Calculated properties

With r2SCAN, we obtain for Al3FeY2 (R-3m) a magnetisation of 0.27 T.
Calculations on Mn3NbP6O24 (R3) with r2SCAN yield a magnetisation of 0.055 T and a spin polarisation at Fermi level of 90 %.
Calculations on Ti5La5O17 (Pnnm) with r2SCAN yield a magnetisation of 0.008 T and a spin polarisation at Fermi level of 7 %.
Calculations on K3SrNp2O9 (P3m1) with r2SCAN+U yield a magnetisation of 0.047 T.
With r2SCAN+U, we obtain for NpLa2O6 (C2/m) a magnetisation of 0.090 T.
With r2SCAN, we obtain for Cr7Se8 (C2/m) a magnetisation of 1.03 T and a spin polarisation at Fermi level of 100 %.
With r2SCAN+U, we obtain for Mn3CrP4O16 (Pm) a magnetisation of 0.043 T.
With r2SCAN, we obtain for Ce2PH2Cl (P-3m1) a magnetisation of 0.21 T.
Calculations on NaNpSnBr6 (P-31c) with r2SCAN+U yield a magnetisation of 0.15 T.
Calculations on RuNi15Fe4 (P4/mmm) with r2SCAN yield a magnetisation of 1.35 T and a spin polarisation at Fermi level of -54 %.
Calculations on Na2Cu7O14Se4Cl4 (P-1) with r2SCAN yield a magnetisation of 0.074 T.
With r2SCAN, we obtain for FeBiLaCaO6 (Pc) a magnetisation of 0.35 T and a spin polarisation at Fermi level of -22 %.